DFT results

| compound | space group | method | theoretical difference between the direct and fundamental G0W0 band gaps without excitonic effects [eV] |
|---|---|---|---|
| Mg₂AlNbO₆ | R3 | G₀W₀@r2SCAN | 0.10 |